Simulation summary

HfNbCSn [P-3m1] by MACE-MPA-0 (machine-learned potential) → conventional cell volume (Z = 2) 134.1 Å³
ZrTa2C3 [P-3m1] by r2SCAN meta-GGA → unit cell volume 70.10 Å³, number of atoms in the cell 6
Sn3Zn10O13 [#164] by r2SCAN meta-GGA → conventional cell volume 771.7 Å³, number of atoms in the cell 52, volume per atom 14.84 Å³
chalcopyrite AgGaSe2 [I-42d] by PET-MAD-S 1.6 (machine-learned potential) → cell volume 398.0 Å³, number of formula units Z 4
barium aluminum tantalate [#123] by DFT-LDA → unit-cell volume 124.2 Å³, number of atoms in the cell 10, volume per atom 12.42 Å³
LaCuO3 [Pm-3m] by SevenNet-l3i5 (machine-learned potential) → unit cell volume 58.08 Å³, number of atoms in the cell 5
Co3Cr4NaO12 [#204] by PBE+U → unit-cell volume (Z = 2) 399.6 Å³, volume per atom 9.990 Å³
Cd2AuRh [#123] by r2SCAN meta-GGA → conventional cell volume 69.08 Å³, number of atoms in the cell 4
TaZr2S6 [P-3m1] by r²SCAN+rVV10 → unit-cell volume (9 atoms) 194.7 Å³
Al4TaTi [#22] by DFT (PBE) → volume of the conventional unit cell 402.0 Å³, number of formula units Z 4, volume per atom 16.75 Å³
AlMg3Pd4 [#139] by HISS+SOC → conventional cell volume (Z = 2) 245.6 Å³
Al2LuLaO6 [#146] by SevenNet-l3i5 (machine-learned potential) → unit cell volume (hexagonal axes, 30 atoms) 323.5 Å³
CoCsO2 [#122] by HSE06 hybrid DFT → volume of the conventional unit cell (16 atoms) 287.5 Å³, volume per atom 17.97 Å³
2H-silicon carbide by DFT (PBE) → unit cell volume (Z = 2) 42.01 Å³, volume per atom 10.50 Å³
bcc Fe [Im-3m] by r2SCAN meta-GGA → volume of the conventional unit cell 23.48 Å³, number of atoms in the cell 2, volume per atom 11.74 Å³
Mg3Sr3Te2O12 [#230] by r²SCAN+rVV10 → cell volume V (160 atoms) 2128 Å³